Simulation summary

MACE-MPA-0 (machine-learned potential) run on CsNiRhCl6 (P-31m) finished: unit cell volume (18 atoms) = 549.6 Å³